Calculated properties

orthorhombic rubidium barium uranium selenide RbBa2USe5 [Immm] by r²SCAN+rVV10 -> electron effective mass along [100] 3.9 m_e, electron effective mass along c 5.8 m_e, conduction-band effective mass along b 11 m_e
trigonal potassium cobalt neptunium chloride KCoNpCl6 [P312] by r²SCAN+U+rVV10 -> electron effective mass along c 26 m_e
monoclinic sodium uranium oxide Na2U2O7 [C2/m] by r2SCAN meta-GGA -> conduction-band effective mass along b 8.4 m_e, electron effective mass along c 14 m_e
monoclinic Tl2SiS3 [C2/m] by r²SCAN+rVV10 -> conduction-band effective mass at 4° from the c axis 0.48 m_e, conduction-band effective mass 4° off the bc-plane normal 0.53 m_e, conduction-band effective mass along b 0.69 m_e
tetragonal magnesium tantalum oxide MgTa2O6 [P4_2/mnm] by r2SCAN meta-GGA -> me* (∥ ab) 3.4 m_e, electron effective mass along c 0.95 m_e
monoclinic Cu2B2Se3S [C2] by r2SCAN meta-GGA -> electron effective mass along c 0.37 m_e, conduction-band effective mass along b 0.38 m_e, electron effective mass m* parallel to the reciprocal axis a* 0.72 m_e
rhombohedral PmSc(BO3)2 [R-3] by r2SCAN meta-GGA -> me* (∥ ab) 1.7 m_e, electron effective mass along c 1.6 m_e
C6H12O [Pc] by r²SCAN+rVV10 -> conduction-band effective mass along b 1.1 m_e, me* at 22° from [10−1] 4.7 m_e, [101]-direction electron mass 7.8 m_e
Dy4Si3S12 [P21/c] by r2SCAN meta-GGA -> conduction-band effective mass along b 1.8 m_e, conduction-band effective mass 7° off the bc-plane normal 3.0 m_e, conduction-band effective mass at 7° from the c axis 3.8 m_e
Ca2BN2Cl [R-3m] by r2SCAN meta-GGA -> me* (∥ ab) 0.43 m_e, electron effective mass along c 0.58 m_e
triclinic cesium manganese vanadium oxide Cs3Mn3V4O16 [P-1] by r²SCAN+U -> electron effective mass at 2° from the a axis 3.8 m_e, effective electron mass along a direction 5° from [010] 26 m_e
Bi2Se3 [P21/m] by r²SCAN+rVV10 -> conduction-band effective mass along b 0.13 m_e, conduction-band effective mass at 2° from the c axis 0.22 m_e, conduction-band effective mass 2° off the bc-plane normal 0.73 m_e; vs experiment: Bi2Se3 (R-3m): electron mass = 0.124 m_e (in the basal plane, conduction band at Gamma)
triclinic RbSbBrF3 [P-1] by r2SCAN meta-GGA -> electron effective mass at 10° from the a axis 0.63 m_e, effective electron mass at 15° to the b* axis 1.0 m_e, electron effective mass at 13° from the normal to the ab plane 2.0 m_e
tetragonal NaNd(SeO4)2 [I-4m2] by r2SCAN meta-GGA -> me* (∥ ab) 0.56 m_e, electron effective mass along c 0.58 m_e
monoclinic Li2In2TeS3 [C2] by r²SCAN+rVV10 -> electron effective mass at 20° from the a axis 0.30 m_e, conduction-band effective mass along b 0.31 m_e, electron effective mass at 20° from the normal to the ab plane 0.34 m_e
trigonal rubidium lithium lead chloride Rb3Li2PbCl9 [P-3m1] by r²SCAN+rVV10 -> me* (∥ ab) 0.49 m_e, electron effective mass along c 0.68 m_e
monoclinic strontium lead oxide Sr5PbO6 [C2/m] by r2SCAN meta-GGA -> [101]-direction electron mass 0.91 m_e, [10−1]-direction electron mass 0.97 m_e, conduction-band effective mass along b 1.0 m_e
MgZnV2O6 [Cm] by r²SCAN+U -> conduction-band effective mass along b 2.4 m_e, electron effective mass at 4° from the normal to the ab plane 34 m_e
Y3Si5ON9 [Pbcm] by r2SCAN meta-GGA -> electron effective mass along c 0.93 m_e, conduction-band effective mass along b 1.1 m_e, electron effective mass along [100] 1.1 m_e
monoclinic C14H12N2O5S [P2_1] by r²SCAN+rVV10 -> conduction-band effective mass along b 1.6 m_e
monoclinic sodium lithium neptunium sulfide Na2LiNpS4 [P2/m] by r2SCAN meta-GGA -> conduction-band effective mass along b 3.4 m_e, me* at 5° from [101] 14 m_e
rhombohedral sodium samarium thulium sulfide Na4Sm3TmS8 [R-3m] by r2SCAN meta-GGA -> me* (∥ ab) 0.58 m_e, electron effective mass along c 0.86 m_e
CuAu-ordered InAlAs2 by r²SCAN+rVV10 -> me* (∥ ab) 0.084 m_e, electron effective mass along c 0.16 m_e
hexagonal sodium molybdenum arsenide Na6MoAs4 [P6_3mc] by r²SCAN+rVV10 -> me* (∥ ab) 3.2 m_e, electron effective mass along c 1.2 m_e